First-principles data

Zn4Mg2Ba3 in C2/m; r2SCAN; L* 83; CIELAB a* (+ red, − green) 1; CIELAB b* 7; CIE 1976 a,b chroma 7
Zn4Au2Mg3 in C2/m; r2SCAN; L* 88; CIELAB a* (+ red, − green) 0.00; CIELAB b* 2; CIE 1976 a,b chroma 2
AuFeY2 in P4/mmm; r2SCAN; L* 72; CIELAB a* (+ red, − green) 2; CIELAB b* 7; CIE 1976 a,b chroma 7
Ag2YSb2 in Cmcm; r2SCAN; L* 74; CIELAB a* (+ red, − green) 0.00; CIELAB b* -1; CIE 1976 a,b chroma 1
Al4Au8Ca in I4/mmm; r2SCAN; L* 86; CIELAB a* (+ red, − green) 1; CIELAB b* 4; CIE 1976 a,b chroma 4
Al4PdIrNi2 in R-3m; r2SCAN; L* 71; CIELAB a* (+ red, − green) 13; CIELAB b* 8; CIE 1976 a,b chroma 15
PdNbTa6 in Cmmm; r2SCAN; L* 84; CIELAB a* (+ red, − green) 0.00; CIELAB b* 7; CIE 1976 a,b chroma 7
BaSn5 in P6/mmm; r2SCAN; L* 87; CIELAB a* (+ red, − green) 0.00; CIELAB b* -2; CIE 1976 a,b chroma 2
LaPdAuIn in R3m; r2SCAN; L* 72; CIELAB a* (+ red, − green) 8; CIELAB b* 10; CIE 1976 a,b chroma 13
Heusler SnHfPd2 in Fm-3m; r2SCAN; L* 75; CIELAB a* (+ red, − green) 1; CIELAB b* 12; CIE 1976 a,b chroma 12
In5RhYb in P4/mmm; r2SCAN; L* 83; CIELAB a* (+ red, − green) 1; CIELAB b* 0.00; CIE 1976 a,b chroma 1
AgSe2 in C2/m; r²SCAN+rVV10; L* 65; CIELAB a* (+ red, − green) 7; CIELAB b* 11; CIE 1976 a,b chroma 13